DFT results

compound  symmetry  case  theory  emission bandwidth at 300 K for electron capture by a center of charge +1 [eV]
Al2Ga3P3S3  Pmm2, no. 25  Ga-on-Al antisite defect (Ga_Al)  r2SCAN with HSE06 band edges  0.44